Calculated properties

Calculations on β-tetrathiafulvalene (C6H4S4) with rVV10 yield a hole effective mass (harmonic mean over directions) of 2.543 m₀.